DFT results

* Ag3Sc(PO4)2 (C2/m), n-type carriers: HSE06 with spin–orbit coupling highest power factor normalised by the relaxation time at 300 K 3.3 ×10¹⁰ W/(m K² s), highest power factor normalised by the relaxation time at 600 K 8.9 ×10¹⁰ W/(m K² s), highest power factor normalised by the relaxation time at 900 K 15 ×10¹⁰ W/(m K² s)
* Rb2ZnGeSe4 (I-42m), -3% biaxial strain in the (100) plane, other dimensions held: DFT (PBEsol) total energy per atom referenced to zero strain 11.34 meV/atom, mean in-plane stress (negative in compression) -2.376 GPa
* CS2 (Cmce): HISS calculated direct gap Eg,dir 4.627 eV
* Fe6CoGe (R-3m): r2SCAN meta-GGA shortest Fe–Co bond length 2.42 Å, distance between nearest iron atoms 2.45 Å, shortest Fe–Ge bond length 2.51 Å
* Sr2CuCrO3S (P4/nmm): r2SCAN and HSE06 ν of the strongest IR band 530 1/cm, infrared intensity IIR of the strongest IR-active phonon 1642 km/mol, sum of infrared (IR) band intensities 5576 km/mol, highest infrared-active longitudinal optical mode frequency 704 1/cm
* Cs2S2O8 (cesium persulfate) (P21/c): r2SCAN meta-GGA ν of the strongest IR band 1253 1/cm, infrared intensity IIR of the strongest IR-active phonon 1102 km/mol, sum of infrared (IR) band intensities 4332 km/mol, highest infrared-active longitudinal optical mode frequency 1324 1/cm
* CaGeTe2 (R-3m): r2SCAN meta-GGA D_calc 5.10 g/cm³, decomposition energy (negative if stable) 108 meV/atom, cohesive energy of the solid 3.51 eV/atom
* Bi2Ge2S5 (P-3m1): r2SCAN+D4 magnetization M 0.00 Bohr magnetons per atom